Simulation summary

[r²SCAN] IrS2 in P-3m1: Fermi velocity (RMS average) = 5.11 10⁵ m/s, a-axis plasma frequency = 4.57 eV, b-axis plasma frequency = 4.57 eV, unscreened plasma frequency along c = 3.35 eV, average in-plane plasma frequency (r2SCAN) = 4.57 eV